r2SCAN+U gives Co2O(PO4) [C2/c, monoclinic] (at 600 K) a phonon frequency below which 50% of the heat is carried for a grain size of 100 nm of 100 cm⁻¹ and a phonon frequency below which 90% of the heat is carried for a grain size of 100 nm of 315 cm⁻¹.
DFT-r2SCAN predicts that Ag2Ga [Cmcm, orthorhombic] has a 4d-projected local density of states at the Fermi level per eV per silver atom of 0.052, a 4s-projected local density of states at the Fermi level per eV per gallium atom of 0.12 and a 4p-projected local density of states at the Fermi level per eV per gallium atom of 0.37.
DFT-r2SCAN predicts that ErYO2Te [P21/m, monoclinic] has a 5s-projected electron count per Te site in the occupied bands of 1.7, a barycentre of the filled part of the Te 5s band referenced to the valence band edge Ev of -10.51 eV, a 5p-projected electron count per Te site in the occupied bands of 4.8 and a barycentre of the filled part of the Te 5p band referenced to the valence band edge Ev of -1.94 eV.
DFT-r2SCAN gives La3Au5Zn6 [Immm, orthorhombic] a C11 of 141 GPa, a C12 of 91.4 GPa, a C13 of 64.4 GPa, a C22 of 121 GPa, a C23 of 72.9 GPa and a C33 of 123 GPa.